crystal	space group	functional	mean Nb Bader volume [Å³]	mean Pd Bader volume [Å³]	mean Cu Bader volume [Å³]
NbPd₄Cu₂	P1	r²SCAN	12.8	15.9	12.1